First-principles data

According to mBEEF, trigonal MgHg₂Te₃ [P-3m1, no. 164] has a unit cell volume of 163.5 Å³ and a number of atoms in the cell of 6.
According to DFT-LDA, orthorhombic Ru₃Rh₃Al₂ [Pmmm, no. 47] has a conventional cell volume of 106.1 Å³, a number of atoms in the cell of 8 and a volume per atom of 13.26 Å³.
At the r²SCAN level, rhombohedral silver orthotellurate (Ag₆TeO₆) [R-3, no. 148] shows a cell volume (hexagonal axes) of 557.0 Å³ and a number of atoms in the cell of 39.
According to r²SCAN, LaCr2Si2C [P4/mmm] has a unit cell volume (Z = 1) of 86.97 Å³.
At the HSE level, trigonal Ba₃TaTi₂O₉ [P-3m1, no. 164] shows a cell volume (15 atoms) of 194.8 Å³.
At the vdW-DF-cx level, In7Te [Cmmm] shows a unit cell volume (Z = 4) of 898.6 Å³.
At the r2SCAN+U+rVV10 level, monoclinic Sr₄V₄O₁₁ [Pm, no. 6] shows a volume of the unit cell of 234.1 Å³, a number of atoms in the cell of 19 and a volume per atom of 12.32 Å³.
According to AM05, orthorhombic HfZrMn₂Fe₂P₄ [C222, no. 21] has a volume of the unit cell (20 atoms) of 251.0 Å³.
At the N12 level, B8 beryllium telluride shows a unit cell volume (Z = 2) of 74.29 Å³.
At the GGA-PBE level, hexagonal InAg₂Sb [P-6m2, no. 187] shows a unit cell volume (Z = 1) of 95.33 Å³.
According to GGA-PBEsol, cubic ZrCoCu₄ [F-43m, no. 216] has a unit cell volume (24 atoms) of 305.2 Å³.
At the r²SCAN level, Ni9In2GaN3 [P-3m1] shows a cell volume (Z = 1) of 166.0 Å³.